DFT-r2SCAN gives orthorhombic ThGd2P3 (#71) a theoretical band gap including spin-orbit coupling of 0.00 eV.
DFT-HSE06 predicts that the tetragonal Ga2Co (100) surface (#139) (4.0 Å film) has a theoretical electronic band gap of 0.0 eV.